Simulation summary

## Ni₁₄ZnGa [Amm2]
DFT-r2SCAN results
energy above hull: 48 meV/atom
cohesive energy: 4.39 eV/atom
states at Fermi level: 1.03 per eV per atom
unenhanced Sommerfeld coefficient: 38.7 mJ/(mol K²)
density: 9.19 g/cm³

## KTiTcS₃ [P2₁/m]
DFT-r2SCAN results
energy above hull: 85 meV/atom
cohesive energy: 4.67 eV/atom
states at Fermi level: 0.19 per eV per atom
unenhanced Sommerfeld coefficient: 2.64 mJ/(mol K²)
density: 3.71 g/cm³

## V₂MoRu [Fm-3m]
DFT-r2SCAN results
energy above hull: 0.0 meV/atom
cohesive energy: 5.63 eV/atom
states at Fermi level: 0.34 per eV per atom
unenhanced Sommerfeld coefficient: 3.20 mJ/(mol K²)
density: 9.02 g/cm³

## Ni2TaAl [P63/mmc]
DFT-r2SCAN results
energy above hull: 0.0 meV/atom
cohesive energy: 5.70 eV/atom
states at Fermi level: 0.48 per eV per atom
unenhanced Sommerfeld coefficient: 4.56 mJ/(mol K²)
density: 10.15 g/cm³
formation energy with spin-orbit coupling: -0.488 eV/atom
measured: Ni2TaAl (Heusler, Fm-3m): Sommerfeld coefficient 10.008 mJ/(mol K²)

## CaRuSi [P4/nmm]
DFT-r2SCAN results
energy above hull: 0.0 meV/atom
cohesive energy: 5.07 eV/atom
states at Fermi level: 0.32 per eV per atom
unenhanced Sommerfeld coefficient: 2.28 mJ/(mol K²)
density: 4.68 g/cm³

## Pd₈InAl₂ [C2/m]
DFT-r2SCAN results
energy above hull: 29 meV/atom
cohesive energy: 4.47 eV/atom
states at Fermi level: 0.35 per eV per atom
unenhanced Sommerfeld coefficient: 9.1 mJ/(mol K²)
density: 10.21 g/cm³

## CaAuAl [P4/nmm]
DFT-r2SCAN results
energy above hull: 38 meV/atom
cohesive energy: 3.75 eV/atom
states at Fermi level: 0.48 per eV per atom
unenhanced Sommerfeld coefficient: 3.39 mJ/(mol K²)
density: 6.60 g/cm³
formation energy with spin-orbit coupling: -0.744 eV/atom

## Ir₂HfGa [I4/mmm]
DFT-r2SCAN results
energy above hull: 0.0 meV/atom
cohesive energy: 6.74 eV/atom
states at Fermi level: 0.20 per eV per atom
unenhanced Sommerfeld coefficient: 1.92 mJ/(mol K²)
density: 16.86 g/cm³
formation energy with spin-orbit coupling: -0.864 eV/atom